DFT results

Formula, Symmetry, Functional, Result
KRbLaYTe₄, P2/m, DFT (LDA), unit-cell volume 284.0 Å³; number of atoms in the cell 8
Ta8W, I4/mmm, DFT-PBEsol, unit-cell volume (Z = 2) 313.0 Å³; volume per atom 17.39 Å³
Sc₂HfInC, P4/mmm, vdW-DF-cx, unit-cell volume 91.07 Å³; number of atoms in the cell 5
Pb₂STe, Pm, DFT (LDA), unit-cell volume 119.6 Å³; number of formula units Z 1
CaBi2O6, P42/mnm, DFT-r2SCAN, unit-cell volume (Z = 2) 254.0 Å³
GaAl₄AsSb₄, Imm2, DFT-PBEsol, unit-cell volume 557.6 Å³; number of atoms in the cell 20
θ-Ni₂Si, P6₃/mmc, DFT-r2SCAN, unit-cell volume 63.98 Å³; number of atoms in the cell 6
HfVWC₂, R3m, DFT-r2SCAN, "unit-cell volume (hexagonal axes, 15 atoms) 180.1 Å³; volume per atom 12.01 Å³"